Simulation summary

When triclinic BaCdAs<sub>2</sub>O<sub>7</sub> in P-1 is calculated with r2SCAN, the entropy of lattice vibrations at 50 K is 29 J/(mol K), the entropy of lattice vibrations at 100 K is 82 J/(mol K), the entropy of lattice vibrations at 200 K is 179 J/(mol K), the entropy of lattice vibrations at 298 K is 255 J/(mol K), the entropy of lattice vibrations at 600 K is 417 J/(mol K) and the entropy of lattice vibrations at 1000 K is 550 J/(mol K). We ran r2SCAN on monoclinic Pd<sub>3</sub>Pt<sub>4</sub>Zn<sub>2</sub> in C2/m and found that its distance to the convex hull is 49 meV atom⁻¹, its atomization energy per atom is 4.51 eV/atom, its total DOS at the Fermi energy is 0.79 per eV per atom, its Sommerfeld constant without mass enhancement is 16.74 mJ/(mol K²), its ρ is 15.38 g/cm^3 and its formation energy with SOC is -0.287 eV/atom.